First-principles data

Compound	Space group	Functional	Result
RhYSi3	Cmmm	r²SCAN	Y 4d partial density of states at the Fermi level per eV per Y atom 0.65; Rh 4d partial density of states at the Fermi level per eV per Rh atom 0.46; Si 3p partial density of states at the Fermi level per eV per Si atom 0.28
ZnCuP2O7	P-1	r²SCAN	stiffness matrix element C11 182 GPa; stiffness matrix element C12 120 GPa; stiffness matrix element C13 103 GPa; stiffness matrix element C22 282 GPa; stiffness matrix element C23 84.0 GPa; stiffness matrix element C33 159 GPa
TaSn2S2	P6_3/mmc	r2SCAN+rVV10	intensity reflection coefficient at 450 nm 59 %; intensity reflection coefficient at 550 nm 60 %; intensity reflection coefficient at 633 nm 59 %; intensity reflection coefficient at 650 nm 60 %
AgCl(100)/Bi2Se3O10(110), fit 2	-	r2SCAN+rVV10	ideal work of separation 0.314 J/m²; minimum interfacial distance 2.38 Å; interfacial dipole shift 0.369 eV